First-principles data

Crystal & Space group & Method & Result \\
\hline
Ge2Te2S & Cmc21 & r2SCAN+rVV10 & tellurium 5p band centre (filled states only, Fermi level at zero) -2.87 eV; number of electrons in occupied 3p states per S atom 4.5; sulfur 3p band centre (filled states only, Fermi level at zero) -3.54 eV \\
AsLa4SbTe2 & P2/m & r2SCAN+rVV10 & antimony 5p band centre (filled states only, Fermi level at zero) -2.42 eV; number of electrons in occupied 4s states per As atom 1.5; arsenic 4s band centre (filled states only, Fermi level at zero) -10.60 eV; number of electrons in occupied 4p states per As atom 3.8; arsenic 4p band centre (filled states only, Fermi level at zero) -2.62 eV; number of electrons in occupied 5s states per Te atom 1.6 \\
Cu2GaSSe2 & Cc & r2SCAN & selenium 4p band centre (filled states only, Fermi level at zero) -3.36 eV; number of electrons in occupied 3p states per S atom 4.8; sulfur 3p band centre (filled states only, Fermi level at zero) -3.83 eV \\
BiGaSbSr2 & Pmmn & r2SCAN+rVV10 & bismuth 6p band centre (filled states only, Fermi level at zero) -2.40 eV; number of electrons in occupied 5s states per Sb atom 1.7; antimony 5s band centre (filled states only, Fermi level at zero) -9.31 eV; number of electrons in occupied 5p states per Sb atom 4.5; antimony 5p band centre (filled states only, Fermi level at zero) -2.22 eV \\
AsLa2S & R-3m & r2SCAN+rVV10 & arsenic 4p band centre (filled states only, Fermi level at zero) -2.54 eV; number of electrons in occupied 3p states per S atom 4.6; sulfur 3p band centre (filled states only, Fermi level at zero) -4.48 eV \\
IrIn6Bi2 & Amm2 & r2SCAN+rVV10 & bismuth 6s band centre (filled states only, Fermi level at zero) -10.82 eV; number of electrons in occupied 6p states per Bi atom 3.2; bismuth 6p band centre (filled states only, Fermi level at zero) -2.89 eV \\
Na6TlSb4 & C2/c & r2SCAN+rVV10 & antimony 5p band centre (filled states only, Fermi level at zero) -2.17 eV \\
Y8P3Te4S & R-3m & r2SCAN+rVV10 & tellurium 5p band centre (filled states only, Fermi level at zero) -3.95 eV; number of electrons in occupied 3p states per S atom 4.7; sulfur 3p band centre (filled states only, Fermi level at zero) -5.35 eV \\
CsCl-type NpAs & Pm-3m & r2SCAN & arsenic 4p band centre (filled states only, Fermi level at zero) -2.74 eV \\
Pu3Te8Tl3U & R-3m & r2SCAN+rVV10 & tellurium 5p band centre (filled states only, Fermi level at zero) -2.25 eV \\
AsNdS & Pnma & r2SCAN & sulfur 3p band centre (filled states only, Fermi level at zero) -2.93 eV \\
CoInSn2Te & P4/mmm & r2SCAN+rVV10 & tellurium 5p band centre (filled states only, Fermi level at zero) -2.25 eV \\